| Formula | Symmetry | Functional | Magnetic moment [μB/formula unit] |
|---|---|---|---|
| Hg3Zn | P6_3/m, #176 | r2SCAN | 0.00 |